HSE06 hybrid DFT gives MnCs3H6 in Fm-3m, no. 225 a calculated gap of one spin of 4.50 eV.
HSE06 hybrid DFT predicts that AlNiCoTi in F-43m, no. 216 has a calculated gap of one spin of 1.73 eV.
HSE06 hybrid DFT predicts that MnYNa2Se4 in P2/m, no. 10 has a calculated gap of one spin of 2.67 eV.
HSE06 hybrid DFT predicts that KCaC2O6 in C2/c, no. 15 has a calculated gap of one spin of 7.67 eV.
HSE06 hybrid DFT gives NiICl4 in C2/c, no. 15 a calculated gap of one spin of 3.01 eV.
HSE06 hybrid DFT gives PuNi2O6 in Pnnm, no. 58 a calculated gap of one spin of 3.46 eV.
HSE06 hybrid DFT gives Nb3Ba4O12 in P63mc, no. 186 a calculated gap of one spin of 4.65 eV.
HSE06 hybrid DFT predicts that WVO4 in Pbcn, no. 60 has a calculated gap of one spin of 4.38 eV.
HSE06 hybrid DFT gives RhPdO4 in Fdd2, no. 43 a calculated gap of one spin of 1.45 eV.
HSE06 hybrid DFT predicts that MnBiBa2Te5 in Cmc21, no. 36 has a calculated gap of one spin of 2.02 eV.
HSE06 hybrid DFT gives SrCa7Mn6Fe2O24 in Amm2 a calculated gap of one spin of 1.94 eV.
HSE06 hybrid DFT gives Mn2Ba2O5 in Imma, no. 74 a calculated gap of one spin of 3.53 eV.
HSE06 hybrid DFT predicts that RbOs2O8 in P-1 has a calculated gap of one spin of 4.52 eV.
HSE06 hybrid DFT gives Mn2LiI6 in P-31m, no. 162 a calculated gap of one spin of 3.78 eV.
HSE06 hybrid DFT predicts that Ru2SrRbO8 in C2/m, no. 12 has a calculated gap of one spin of 3.99 eV.
HSE06 hybrid DFT gives Li3Cu2Br6 in R-3m a calculated gap of one spin of 4.70 eV.